First-principles data

Task: estimate the r2SCAN result for RuPuAgO6 in C2/c.
Answer: E_f -1.58 eV atom⁻¹

Task: estimate the r2SCAN result for AlGaCu2Pd2Ti2 in P-4m2.
Answer: E_f -0.53 eV atom⁻¹

Q: What does r2SCAN give for Cd3ZnTe4 in P3m1?
A: The E_f is -0.55 eV atom⁻¹.

Task: estimate the r2SCAN+U result for CoO2 in C2/m.
Answer: E_f -0.86 eV atom⁻¹

Q: What does r2SCAN give for ZrAuSn2 in P4/mmm?
A: The E_f is -0.31 eV atom⁻¹.

Task: estimate the mBEEF result for Hf2NiC in Cmcm (remark: doubtful: it includes the strain energy of another functional's geometry).
Answer: E_f -0.76 eV atom⁻¹

Q: What does r2SCAN give for Pt2Co in I41/amd (FM state)?
A: The E_f is -0.14 eV atom⁻¹.

Task: estimate the PBEsol+SOC result for AlB2-type ScB2 in P6/mmm.
Answer: E_f -0.89 eV atom⁻¹
In the lab, ScB2 (P6/mmm) shows a formation enthalpy of -1.061 eV/atom (AlB2 type, solution calorimetry).

Task: estimate the r2SCAN result for Ba5CAs2 in C2/m.
Answer: E_f -0.84 eV atom⁻¹

Task: estimate the r2SCAN result for a randomly substituted solid solution of MoWB in I4/mcm (remark: The cell didn't keep the structure that is given, since the atoms of one kind of site moved 0.17 Å together, so its values are those of a distorted form).
Answer: E_f -0.30 eV atom⁻¹

Q: What does r2SCANh give for Th3GaN5 in P4/ncc?
A: The E_f is -1.55 eV atom⁻¹.

Task: estimate the r2SCAN result for RaSc2Se4O12 in P-1.
Answer: E_f -1.98 eV atom⁻¹